Computed values

CsNI (#12) | r2SCAN+rVV10 | b-axis hole effective mass 1.6 m_e | hole effective mass along [001] 1.6 m_e